1. ZnTe(110) on top of ZnTiO3(10-14): r2SCAN+rVV10 interface separation energy 0.51 J m⁻², minimum interfacial distance 1.99 Å, interfacial dipole energy -0.05 eV
2. Hf2V4Ga3C3 (space group C2/c): r2SCAN Fermi-level DOS projected onto Hf 5d orbitals (per eV per Hf atom) 0.36, Fermi-level DOS projected onto V 3d orbitals (per eV per V atom) 1.00, Fermi-level DOS projected onto Ga 4s orbitals (per eV per Ga atom) 0.024, Fermi-level DOS projected onto Ga 4p orbitals (per eV per Ga atom) 0.11, Fermi-level DOS projected onto C 2p orbitals (per eV per C atom) 0.063
3. InGaAs2 (space group P-42c): HSE06 computed direct band gap 0.69 eV, computed band gap with SOC 0.59 eV [expt.: Ga0.5In0.5As (alloy, F-43m): band gap = 0.72 eV (polycrystal, 300 K, direct, n = 5e16 to 2.5e18 cm-3, photoconductivity)]
4. Os2Si3 (space group Pbcn), Al on the Si site, Wyckoff position 8d at (0.18, 0.06, 0.59), chemical potential limit that minimizes the defect formation energy: r2SCAN with HSE06 band edges formation energy (charge 0, Fermi level at VBM) 1.04 eV, formation energy (charge -1, Fermi level at VBM) 1.05 eV
5. HgCrNpO6 (space group C2/c): r2SCAN+U average volume per atom 13.8 Å³ per atom
6. BaSrIn (space group Pnma): r2SCAN Ba–In nearest-neighbor distance 3.52 Å, Sr–In nearest-neighbor distance 3.59 Å
7. Pd8GeTe2 (space group R-3c), no spin: r2SCAN average volume per atom 16.5 Å³ per atom
8. Al5As2P3 (space group R3m), -1.5% biaxial strain in the (0001) plane: PBEsol ε(0) 10.8
9. SrCuPu2N4 (space group Cmcm): HSE06 computed energy band gap 0.00 eV
10. amorphous Ge20Se80: r2SCAN+rVV10 (remark: a learned potential made the glass) density ρ 4.139 g/cm³, elastic modulus 12.456 GPa, mean coordination 2.400, mean bond distance 2.374 Å, formation energy E_f -0.095 eV atom⁻¹
11. CoMn4O8 (space group R-3m): r2SCAN+U number of electrons in occupied 3d states per Co atom 7.2, barycentre of the filled part of the Co 3d band referenced to the valence band edge Ev -2.61 eV, number of electrons in occupied 3d states per Mn atom 4.9, barycentre of the filled part of the Mn 3d band referenced to the valence band edge Ev -4.22 eV, number of electrons in occupied 2p states per O atom 5.0, barycentre of the filled part of the O 2p band referenced to the valence band edge Ev -3.90 eV
12. Sc2Ti3TaN6 (space group C2/m): r2SCAN elastic stiffness C11 520 GPa, elastic stiffness C12 143 GPa, elastic stiffness C13 158 GPa, elastic stiffness C22 525 GPa, elastic stiffness C23 161 GPa, elastic stiffness C33 512 GPa
13. Sr3YRhO6 (space group R-3c): HSE06 computed energy band gap 4.08 eV
14. Fe2Co (space group Cmmm): r2SCAN CIELAB lightness L* 78, color coordinate a* 0.00, b* value 1, metric chroma C*ab 1
15. C26H18N4Ni (space group Cmc21): r2SCAN conduction-band effective mass 2.15 m_e
16. Mg3Al14O24 (space group Cm), O vacancy, Wyckoff site 2a, x = 0.27, y = 0, z = 0.63: DD-RSH-CAM (remark: further charges may be stable) (+2/+1) level relative to the valence band maximum 4.51 eV, (+2/+1) level's depth below the conduction band minimum 4.07 eV, (+1/0) level relative to the valence band maximum 5.26 eV, (+1/0) level's depth below the conduction band minimum 3.32 eV
17. MnTa3S6 (space group P6322): r2SCAN incompressibility 80 GPa
18. MnAl6Ge2 (space group P-62m): r2SCAN formation energy per atom 0.02 eV atom⁻¹
19. Cd2Hg2Se3Te (space group P3m1): LDA lowest zone-center optical phonon frequency (negative if imaginary) 19.52 cm⁻¹
20. NaLiTa2S4 (space group P-3m1), (0001) biaxial strain, ε = -1%: LDA+SOC lowest zone-center optical phonon frequency (negative if imaginary) 47.68 cm⁻¹
21. LuIn4GaN6 (space group C2/m): HSE06 mean Lu-site bond distance (CN = 6) 2.317 Å
22. CaMg2Co (space group Cmcm), same cell size and shape as CaMg2Ir: r2SCAN computed energy band gap 0.00 eV
23. Ba2CaMoO6 (space group Fm-3m), neutral Ba vacancy, Ba-rich: r2SCAN net magnetic moment change Δμ 0.0 Bohr magnetons
24. monolayer MoS2 on an Ag(100) electrode: r2SCAN+rVV10 unrelaxed interfacial cleavage energy 0.772 J m⁻², interlayer spacing at the contact 2.602 Å, work function Φ of the contact 4.360 eV
25. Mg5Te4S (space group Immm): r2SCANh average volume per atom 24.4 Å³ per atom
26. RbNbB2O6 (space group Pmn21), electrons: r2SCAN + SOC max. power factor/τ (T = 300 K) 8.9 ×10¹⁰ W/(m K² s), max. power factor/τ (T = 600 K) 22 ×10¹⁰ W/(m K² s), max. power factor/τ (T = 900 K) 34 ×10¹⁰ W/(m K² s)
27. Ga7AlO12 (space group P-1): HSE06 formation energy per atom -2.11 eV atom⁻¹
28. BaCrN2 (space group P4/nmm): r2SCAN (remark: the magnetic order is undecided) largest atom-resolved magnetic moment 1.64 Bohr magnetons, saturation magnetization 0.39 T, magnitude of the spin polarization at the Fermi level 100 %, energy change from FM to the most stable non-FM ordering 0.0 meV per magnetic atom
29. Rb5SiAs3 (space group Pnma): r2SCAN+rVV10 shifted to the HSE06 gap RI at 589 nm (along a) 3.15, refractive index nb at 589 nm 2.27, refractive index nc at 589 nm 3.39
30. Y4HfZr2O12 (space group P-1): SevenNet-l3i5+D3(BJ) (machine-learned potential) polycrystalline transverse sound velocity 3.541 km s⁻¹, Debye temperature from elastic constants 496.8 K
31. Ga8BiAs7 (space group F-43m), Ga 2p3/2 core level: HSE06 core-level-to-VBM binding energy difference 1113.95 eV
32. Zr2N2Se (space group P63/mmc), F on Se's site: DD-RSH-CAM (+1/0) level relative to the valence band maximum 1.19 eV, (+1/0) level's depth below the conduction band minimum 0.01 eV